{"compound": "Pd3TlO4 (111)", "space_group": "Fm-3m", "method": "r2SCAN", "remark": "may be polar", "surface energy [J/m²]": 1.27}
{"compound": "Nb5Si3 on Si(001), with segregated As", "method": "r2SCAN with HSE06 band edges", "remark": "this method failed its lab check", "electron barrier [eV]": 0.40, "hole barrier [eV]": 0.72}
{"compound": "bismuth oxyselenide", "space_group": "C2/c", "system": "H_i", "method": "HSE06", "transition level above valence band (+1/0) [eV]": 1.61, "transition level below conduction band (+1/0) [eV]": 0.00}
{"compound": "NiBaB2O5", "space_group": "P1", "method": "r2SCAN+U", "elastic constant (C11) [GPa]": 57.6, "elastic constant (C12) [GPa]": 36.3, "elastic constant (C13) [GPa]": 50.8, "elastic constant (C22) [GPa]": 136, "elastic constant (C23) [GPa]": 46.3, "elastic constant (C33) [GPa]": 116}
{"compound": "Th2CeLi3Te6", "space_group": "C2/m", "method": "HSE06", "theoretical band gap [eV]": 0.00}
{"compound": "SnPb3S2Te2", "space_group": "P3m1", "system": "at p = 6 GPa", "method": "PBEsol", "volume [Å³ per atom]": 25.9}
{"compound": "BaInBO3F2", "space_group": "P63/m", "system": "paired B-on-In and In-on-B antisites, charge: 0", "method": "r2SCAN", "remark": "ends as another defect, in which an exchanged atom lies far from the site that it was given", "energy to exchange two nearby atoms [eV]": 3.61}
{"compound": "Os2ScK3O9", "space_group": "P-3m1", "method": "r2SCAN", "net magnetic moment [μB per atom]": 0.00}